At the r2SCAN meta-GGA level, CsCuPdF6 in C2/c shows a formation energy ΔE_cp relative to the most competing phases of 14 meV atom⁻¹.

At the r2SCAN+rVV10 level, K2ZnSn in Cmcm, no. 63 shows a formation energy ΔE_cp relative to the most competing phases of -12 meV atom⁻¹.

At the r2SCAN+rVV10 level, Na2Mg2OS2 in I4/mmm, no. 139 shows a formation energy ΔE_cp relative to the most competing phases of 37 meV atom⁻¹.

At the r2SCAN meta-GGA level, NaDyPb2 in P4/mmm shows a formation energy ΔE_cp relative to the most competing phases of 19 meV atom⁻¹ and a total density of states (TDOS) at E_F of 0.36 per eV per atom.

At the r2SCAN+rVV10 level, LiAgCl2 in P63mc, no. 186 shows a formation energy ΔE_cp relative to the most competing phases of 28 meV atom⁻¹.

At the r2SCAN meta-GGA level, Ag2HgAl2Se5 in C2 shows a formation energy ΔE_cp relative to the most competing phases of 19 meV atom⁻¹.

According to r2SCAN meta-GGA, Mn2Ge in P-62m, no. 189 has a formation energy ΔE_cp relative to the most competing phases of 4 meV atom⁻¹ and a total density of states (TDOS) at E_F of 0.44 per eV per atom.

At the r2SCAN meta-GGA level, Ti3Ni3SiP2 in P-62m, no. 189 shows a formation energy ΔE_cp relative to the most competing phases of 9 meV atom⁻¹.